Calculated properties

Sm₂C₂Te (C2/c), (101) face by the study of adsorption in HSE06+D4 (starting from r2SCAN's structures) => hydrogen adsorption energy E_ads at the HSE06-D4 level -0.11 eV